Computed values

* Zr4SnC2Te (No. 187), recoil-free γ-ray resonance absorption by tin-119: DFT-r2SCAN chemical isomer shift of tin relative to SnO2 or CaSnO3 2.10 mm/s, QS(Sn) 2.64 mm/s, Sn-site V_zz -31.9 ×10²¹ V/m², Sn quadrupolar asymmetry parameter η_Q 0.00
* YMgInGa (No. 47): DFT-r2SCAN absolute value of the nuclear quadrupole coupling constant of gallium 32.0 MHz, highest nuclear quadrupole resonance frequency of gallium 17.5 MHz
* AuAlS2 (No. 166): a learned potential, harmonic, on a structure that the potential relaxed and DFT didn't frequency of the softest zone-centre optic mode with a machine-learning interatomic potential (negative when imaginary) 93 cm-1, highest zone-centre mode wavenumber from an ML force field neglecting LO/TO splitting 490 cm-1, lowest phonon frequency at cell-doubling wavevectors from a machine-learning potential (negative if imaginary) 16 cm-1, largest imaginary phonon frequency from a machine-learning potential (given as negative, 0 if none) 0 cm-1, MLIP maximum phonon frequency 532 cm-1, average phonon frequency from a machine-learning interatomic potential 251 cm-1
* orthorhombic LaYO3: DFT-r2SCAN La-site V_zz -16.2 ×10²¹ V/m², La quadrupolar asymmetry parameter η_Q 0.57, absolute value of the nuclear quadrupole coupling constant of lanthanum 80.7 MHz, highest nuclear quadrupole resonance frequency of lanthanum 16.7 MHz, Y-site V_zz 3.91 ×10²¹ V/m², Y quadrupolar asymmetry parameter η_Q 0.62
* ScVCu4Zn2 (No. 123): DFT-r2SCAN Sc-site V_zz -0.24 ×10²¹ V/m², Sc quadrupolar asymmetry parameter η_Q 0.00, absolute value of the nuclear quadrupole coupling constant of scandium 1.29 MHz, highest nuclear quadrupole resonance frequency of scandium 0.277 MHz, V-site V_zz -0.53 ×10²¹ V/m², V quadrupolar asymmetry parameter η_Q 0.00
* YWPd6 (No. 123): DFT-r2SCAN magnetization M 0.2 μ_B/atom
* InGa2Al3As6 (No. 156): WC formation enthalpy -0.3 eV atom⁻¹
* pyrite-type MgSe2 (Pa-3), Br on Se's site: r2SCAN with HSE06 band edges emission FWHM at 300 K for hole capture in charge state -1 0.36 eV
* ZrSc2Pt3Zn3 (No. 38): DFT-HSE06 K_0 119 GPa
* alpha-GaPO4: DFT-r2SCAN hull distance 0.0 meV/atom, cohesion energy 5.24 eV atom⁻¹, volumetric mass density 3.55 g/cm3 [experimental value: density 3.567 g/cm³ (trigonal)]
* Y2RhPt3Ge4 (No. 115): DFT-r2SCAN Y-site V_zz 3.52 ×10²¹ V/m², Y quadrupolar asymmetry parameter η_Q 0.10, Rh-site V_zz -4.09 ×10²¹ V/m², Rh quadrupolar asymmetry parameter η_Q 0.00
* BiCuO3 (No. 62), at a temperature of 600 K: DFT-r2SCAN phonon frequency below which 50% of the heat is carried 44 cm-1, phonon frequency below which 90% of the heat is carried 276 cm-1